DFT results

compound	space group	theory	remark	result
monoclinic IrBiCa<sub>2</sub>O<sub>6</sub>	P2<sub>1</sub>/c	r2SCAN	has imaginary modes; may be too low, without LO-TO splitting	highest phonon frequency 622 cm-1
monoclinic SnCr<sub>5</sub>Se<sub>8</sub>	Cm	r2SCAN	-	highest phonon frequency 285 cm-1; mean phonon frequency 161 cm-1; Debye temperature of the mean phonon frequency 308 K; widest phonon gap 10 cm-1; zero point energy 29.9 meV/atom; isochoric specific heat at 298 K 0.326 J/(g K)
orthorhombic SnScAgS<sub>4</sub>	Imma	r2SCAN	-	highest phonon frequency 369 cm-1; highest longitudinal phonon frequency at gamma 363 cm-1; mean phonon frequency 196 cm-1; Debye temperature of the mean phonon frequency 377 K; widest phonon gap 0 cm-1; zero point energy 36.5 meV/atom
orthorhombic Sn<sub>3</sub>SrSe<sub>4</sub>	Cmmm	r2SCAN+rVV10	has imaginary modes; may be too low, without LO-TO splitting	highest phonon frequency 183 cm-1
trigonal Ir<sub>2</sub>Ba<sub>5</sub>O<sub>9</sub>	P321	r2SCAN	-	highest phonon frequency 634 cm-1; highest longitudinal phonon frequency at gamma 633 cm-1; mean phonon frequency 268 cm-1; Debye temperature of the mean phonon frequency 514 K; widest phonon gap 22 cm-1; zero point energy 49.8 meV/atom
tetragonal Ti<sub>3</sub>Ge	I-4	r2SCAN	-	highest phonon frequency 320 cm-1; mean phonon frequency 201 cm-1; Debye temperature of the mean phonon frequency 385 K; widest phonon gap 7 cm-1; zero point energy 37.4 meV/atom; isochoric specific heat at 298 K 0.424 J/(g K)
orthorhombic germanium monosulfide	-	r2SCAN+rVV10	-	highest phonon frequency 338 cm-1; mean phonon frequency 183 cm-1; Debye temperature of the mean phonon frequency 350 K; widest phonon gap 68 cm-1; zero point energy 34.0 meV/atom; isochoric specific heat at 298 K 0.441 J/(g K)
orthorhombic GaCu<sub>2</sub>F<sub>6</sub>	Pnnm	r2SCAN	may be too low, without LO-TO splitting	highest phonon frequency 550 cm-1